First-principles data

Q: What does r2SCAN give for Al$_{4}$Co$_{4}$Y$_{3}$ (I-43m, No. 217)?
A: The mean net atomic charge of Y from Bader analysis is 1.55 e, the mean net atomic charge of Co from Bader analysis is -2.06 e and the mean net atomic charge of Al from Bader analysis is 0.90 e.